Task: estimate the r²SCAN result for the manganese nickel phosphide MnNiP2 (space group No. 31).
Answer: convex hull distance ΔE_hull 50 meV/atom, cohesive energy per atom 4.16 eV per atom, Fermi-level density of states 0.47 per eV per atom, unenhanced Sommerfeld coefficient γ 4.48 mJ/(mol K²) and ρ 5.96 g cm⁻³

Task: estimate the r²SCAN result for the zirconium cobalt silicide ZrCo3Si2 (space group No. 12).
Answer: convex hull distance ΔE_hull 27 meV/atom, cohesive energy per atom 5.46 eV per atom, Fermi-level density of states 0.38 per eV per atom, unenhanced Sommerfeld coefficient γ 5.40 mJ/(mol K²) and ρ 7.00 g cm⁻³

Q: What does r²SCAN give for Ti8PdCu3 (space group P4/mmm)?
A: The convex hull distance ΔE_hull is 4 meV/atom, the cohesive energy per atom is 4.64 eV per atom, the Fermi-level density of states is 0.42 per eV per atom, the unenhanced Sommerfeld coefficient γ is 11.8 mJ/(mol K²) and the ρ is 6.11 g cm⁻³.

Task: estimate the PBEsol+DMFT result for the (101) surface of TiNb2B2 (space group P4/mbm) (11.5 Å film).
Answer: electronic heat capacity coefficient 9.730 mJ/(mol K²)

Task: estimate the PBEsol+DMFT result for the platinum nickel selenide PtNiSe4 (space group No. 12) (using the PtNiS4 cell parameters).
Answer: electronic heat capacity coefficient 6.960 mJ/(mol K²)

Q: What does PBEsol+DMFT give for the (010) surface of niobium cobalt arsenide NbCoAs (space group No. 62) (5.6 Å slab)?
A: The electronic heat capacity coefficient is 9.096 mJ/(mol K²).

Q: What does PBEsol+DMFT give for TaMoGa (space group I4mm)?
A: The electronic heat capacity coefficient is 2.733 mJ/(mol K²).

Task: estimate the r²SCAN result for the silver cobalt selenide AgCo4Se8 (space group No. 216).
Answer: convex hull distance ΔE_hull 46 meV/atom, cohesive energy per atom 3.50 eV per atom, Fermi-level density of states 0.65 per eV per atom, unenhanced Sommerfeld coefficient γ 19.9 mJ/(mol K²) and ρ 6.34 g cm⁻³

Task: estimate the PBEsol+DMFT result for the barium nickel tin antimonide BaNi2SnSb (space group No. 129).
Answer: electronic heat capacity coefficient 10.100 mJ/(mol K²)

Q: What does r²SCAN give for MgZnAl3 intermetallic (space group No. 11)?
A: The convex hull distance ΔE_hull is 106 meV/atom, the cohesive energy per atom is 2.74 eV per atom, the Fermi-level density of states is 0.38 per eV per atom, the unenhanced Sommerfeld coefficient γ is 4.50 mJ/(mol K²) and the ρ is 3.24 g cm⁻³.

Q: What does r²SCAN give for Hf4GaC2Bi (space group No. 187)?
A: The convex hull distance ΔE_hull is 55 meV/atom, the cohesive energy per atom is 6.46 eV per atom, the Fermi-level density of states is 0.26 per eV per atom, the unenhanced Sommerfeld coefficient γ is 4.88 mJ/(mol K²), the ρ is 12.31 g cm⁻³ and the formation energy E_f calculated with spin–orbit coupling (SOC) is -0.730 eV per atom.

Task: estimate the r²SCAN result for Au8GeSb2 (space group No. 12).
Answer: convex hull distance ΔE_hull 91 meV/atom, cohesive energy per atom 3.23 eV per atom, Fermi-level density of states 0.30 per eV per atom, unenhanced Sommerfeld coefficient γ 7.7 mJ/(mol K²), ρ 14.21 g cm⁻³ and formation energy E_f calculated with spin–orbit coupling (SOC) 0.074 eV per atom

Task: estimate the PBEsol+DMFT result for Zr2VAlN2 (space group Imm2) (on the lattice of Ti2VAlN2).
Answer: electronic heat capacity coefficient 10.842 mJ/(mol K²)

Q: What does PBEsol+DMFT give for the (100) surface of strontium copper nickel phosphide SrCuNiP2 (space group No. 119) (6.0 Å slab)?
A: The electronic heat capacity coefficient is 9.000 mJ/(mol K²).

Q: What does r²SCAN give for Ba3Mg7Au4 intermetallic (space group No. 12)?
A: The convex hull distance ΔE_hull is 52 meV/atom, the cohesive energy per atom is 2.74 eV per atom, the Fermi-level density of states is 0.61 per eV per atom, the unenhanced Sommerfeld coefficient γ is 20.3 mJ/(mol K²), the ρ is 6.19 g cm⁻³ and the formation energy E_f calculated with spin–orbit coupling (SOC) is -0.483 eV per atom.

Q: What does r²SCAN+U+rVV10 give for the rubidium silver cobalt chloride Rb3Ag2CoCl9 (space group No. 164)?
A: The convex hull distance ΔE_hull is 22 meV/atom, the Fermi-level density of states is 0.26 per eV per atom, the unenhanced Sommerfeld coefficient γ is 9.0 mJ/(mol K²) and the ρ is 3.76 g cm⁻³.

Q: What does r²SCAN give for MgMnGe (space group P4/nmm)?
A: The convex hull distance ΔE_hull is 0.0 meV/atom, the cohesive energy per atom is 3.24 eV per atom, the Fermi-level density of states is 0.29 per eV per atom, the unenhanced Sommerfeld coefficient γ is 2.01 mJ/(mol K²) and the ρ is 4.79 g cm⁻³.

Q: What does r²SCAN give for LaIrGe2Si (space group No. 107)?
A: The convex hull distance ΔE_hull is 21 meV/atom, the cohesive energy per atom is 5.49 eV per atom, the Fermi-level density of states is 0.30 per eV per atom, the unenhanced Sommerfeld coefficient γ is 3.55 mJ/(mol K²), the ρ is 8.66 g cm⁻³ and the formation energy E_f calculated with spin–orbit coupling (SOC) is -0.792 eV per atom.

Q: What does PBEsol+DMFT give for Nb3Pt2 intermetallic (space group No. 194)?
A: The electronic heat capacity coefficient is 15.040 mJ/(mol K²).

Q: What does r²SCAN give for Ba3Er2Cu2PtO10 (space group C2/m)?
A: The vibrational entropy at 50 K is 40 J/(mol K), the vibrational entropy at 100 K is 131 J/(mol K), the vibrational entropy at 200 K is 306 J/(mol K), the vibrational entropy at 298 K is 443 J/(mol K), the vibrational entropy at 600 K is 725 J/(mol K) and the vibrational entropy at 1000 K is 949 J/(mol K).

Q: What does PBEsol+DMFT give for YZr2Co4Zn (space group R-3m)?
A: The electronic heat capacity coefficient is 34.112 mJ/(mol K²).

Q: What does r²SCAN, quasi-harmonic to first order, at constant pressure, with the electrons' part, if any give for the platinum silicide Pt6Si5 (space group No. 11)?
A: The heat capacity at constant pressure at room temperature (r2SCAN) is 254 J/(mol K).

Q: What does r²SCAN give for the copper tin germanide Cu6SnGe (space group No. 187)?
A: The convex hull distance ΔE_hull is 43 meV/atom, the cohesive energy per atom is 3.77 eV per atom, the Fermi-level density of states is 0.25 per eV per atom, the unenhanced Sommerfeld coefficient γ is 4.72 mJ/(mol K²), the ρ is 8.97 g cm⁻³ and the formation energy E_f calculated with spin–orbit coupling (SOC) is 0.044 eV per atom.

Q: What does r²SCAN give for Ag2GeS3 (space group Imm2)?
A: The vibrational entropy at 50 K is 52.2 J/(mol K), the vibrational entropy at 100 K is 102.6 J/(mol K), the vibrational entropy at 200 K is 178.8 J/(mol K), the vibrational entropy at 298 K is 232.2 J/(mol K), the vibrational entropy at 600 K is 331.8 J/(mol K) and the vibrational entropy at 1000 K is 407.4 J/(mol K).
In experiments on Ag2GeS3 (Cmc21), the standard entropy is 239.1 J/(mol K) (298 K, EMF).

Q: What does r²SCAN give for NbMnIrAl (space group F-43m)?
A: The convex hull distance ΔE_hull is 56 meV/atom, the cohesive energy per atom is 5.64 eV per atom, the Fermi-level density of states is 0.02 per eV per atom, the unenhanced Sommerfeld coefficient γ is 0.20 mJ/(mol K²), the ρ is 10.81 g cm⁻³ and the formation energy E_f calculated with spin–orbit coupling (SOC) is -0.540 eV per atom.

Q: What does a learned potential, harmonic, on a structure that the potential relaxed and DFT didn't give for calcium orthostannate (Ca2SnO4) (space group No. 55)?
A: The upper-to-lower edge frequency ratio of the lowest phonon band gap (machine-learning potential, 1 if no gap) is 1, the EZP (ML potential) is 64.0 meV/atom and the vibrational contribution to the entropy at T = 298 K (ML potential) is 127.4 J/(mol K).
In experiments on Ca2SnO4 (Pbam), the standard entropy is 128.3 J/(mol K) (298 K).

Q: What does r²SCAN give for ZrPd12Al3 intermetallic (space group No. 123)?
A: The convex hull distance ΔE_hull is 32 meV/atom, the cohesive energy per atom is 4.78 eV per atom, the Fermi-level density of states is 0.62 per eV per atom, the unenhanced Sommerfeld coefficient γ is 23.4 mJ/(mol K²) and the ρ is 10.1 g cm⁻³.

Q: What does PBEsol+DMFT give for NbVAl intermetallic (space group No. 74)?
A: The electronic heat capacity coefficient is 8.541 mJ/(mol K²).

Q: What does PBEsol+DMFT give for the vanadium molybdenum chromium nitride V2MoCrN4 (space group No. 187)?
A: The electronic heat capacity coefficient is 12.424 mJ/(mol K²).

Q: What does r²SCAN give for the titanium iron arsenide Ti6FeAs2 (space group No. 189)?
A: The convex hull distance ΔE_hull is 44 meV/atom, the cohesive energy per atom is 4.93 eV per atom, the Fermi-level density of states is 0.61 per eV per atom, the unenhanced Sommerfeld coefficient γ is 12.87 mJ/(mol K²) and the ρ is 5.86 g cm⁻³.

Q: What does r²SCAN give for Rb2Sr2(CO3)3 (space group No. 199)?
A: The heat capacity Cv at 50 K is 90 J/(mol K), the heat capacity Cv at 100 K is 176 J/(mol K), the heat capacity Cv at 200 K is 237 J/(mol K), the heat capacity Cv at 298 K is 272 J/(mol K), the heat capacity Cv at 600 K is 338 J/(mol K) and the heat capacity Cv at 1000 K is 371 J/(mol K).

Task: estimate the r²SCAN result for La3BeAlS7 (space group P63).
Answer: heat capacity Cv at 50 K 66 J/(mol K), heat capacity Cv at 100 K 154 J/(mol K), heat capacity Cv at 200 K 239 J/(mol K), heat capacity Cv at 298 K 268 J/(mol K), heat capacity Cv at 600 K 290 J/(mol K) and heat capacity Cv at 1000 K 296 J/(mol K)